Simulation summary

r2SCAN run on Ag(100)|NiO|MgO|NiO at +0.2% strain finished: φ = 3.91 eV, E_ordering = 156 meV, film stress = 5.64 N/m, work of separation = 0.992 J m-2